Simulation summary

When electrons in silver selenide (Ag₂Se) in Pnma, orthorhombic is calculated with r2SCAN + SOC (remark: The undoped crystal's own electrons and holes change the coefficient by 10 μV/K or more up to 10¹⁹ per cm³ at 300 K, up to 10²⁰ at 600 K and up to 10²⁰ at 900 K, and the second set's often at heavier doping and lower temperature too. Those values, of which some even have their sign reversed, hang on the gap, and on giving electrons and holes the same relaxation time. r2SCAN usually makes a gap too narrow. HSE06 gives these bands a gap of 0.28 eV), the Seebeck coefficient α for a doping density of 1e+18/cm³ at 300 K is -2 μV K⁻¹, the Seebeck coefficient α for a doping density of 1e+19/cm³ at 300 K is -106 μV K⁻¹ and the Seebeck coefficient α for a doping density of 1e+20/cm³ at 300 K is -58 μV K⁻¹.

When TiOCl in Pmmn (-2.25% uniaxial strain along [010], other dimensions held) is calculated with rev-vdW-DF2, the energy relative to the unstrained structure is 8.030 meV per atom and the uniaxial normal stress (compression negative) is -6.622 GPa.

We ran DFT (r2SCAN) on the (10-10) surface of ErOs2 in P63/mmc (ending in Er2Os over 2 Os) and found that its directionally averaged tensile surface stress is 3.4 N/m.

We ran DFT (r2SCAN) on intermetallic NbIr in P4/mmm, tetragonal and found that its rigidity modulus is 109 GPa, its Young's modulus is 290 GPa, its lateral contraction ratio ν is 0.33, its density is 14.9 g/cm^3, its bulk modulus −V(∂P/∂V) is 275 GPa and its universal anisotropy index A^U is 0.92. Experiment gives NbIr (P4/mmm) a Young's modulus of 268 GPa (L1_0), a density of 15.2 g/cm³ (L1_0) and a bulk modulus of 301 GPa (CuAu type).

We ran r2SCAN+D3(BJ) on magnesium cadmium zinc oxide (Mg₂CdZnO₄) in I-42m, tetragonal (remark: without LO-TO splitting) and found that its highest phonon wavenumber at q = 0 (without LO–TO splitting) is 539 1/cm.

When intermetallic Ca₉Pd in R-3, rhombohedral is calculated with DFT (r2SCAN), the spectral width of the transparent region above the lowest plasmon frequency is 0.00 eV, the width of the photon-energy range with indefinite permittivity is 0.00 eV, the chroma is 9, the L* is 90, the a* is -2 and the CIE b* is 8.

When intermetallic BaNaMg₂In₂ in P-3m1, trigonal (fixed BaCaMg₂In₂ cell) is calculated with DFT (LDA), the density of electronic states g(E) within roughly 0.2 eV on either side of the Fermi level is 0.669 states/eV per atom.

When Na3Sr2YbBiAs2 in Amm2 is calculated with r2SCAN+rVV10, the electric field gradient (EFG) Vzz at strontium nuclei is 5.57 ×10²¹ V/m², the η of the EFG at Sr is 0.19, the magnitude of the Sr quadrupole coupling constant is 41.1 MHz, the frequency of the uppermost Sr NQR line is 6.83 MHz, the electric field gradient (EFG) Vzz at bismuth nuclei is -32.9 ×10²¹ V/m² and the η of the EFG at Bi is 0.02.

When YMn3In9 in C2/m is calculated with PBEsol+DMFT, the largest persistent d-electron local moment in the paramagnet is 3.085 μB and the max. instantaneous d moment is 3.330 μB.

When the PtTeSe/ZrSSe vdW heterojunction is calculated with r2SCAN+rVV10, the interlayer binding energy is 14.49 meV Å⁻², the interlayer separation is 3.371 Å and the interface dipole Δ is -0.042 eV.

When a (110)-oriented Heusler Co₂FeGa surface is calculated with DFT (r2SCAN), the E_surf is 2.23 J/m^2.

When intermetallic MgRh₂Zn₃ in P2₁/m, monoclinic is calculated with DFT (r2SCAN), the electronic DOS at the Fermi energy is 0.38 per eV per atom.